Calculated properties

WGeSi [I4mm] by GGA-PBE => unit cell volume (Z = 2) 87.33 Å³, volume per atom 14.56 Å³
GdZrO₄ [P1] by r²SCAN => unit cell volume 996.5 Å³, number of atoms in the cell 72, volume per atom 13.84 Å³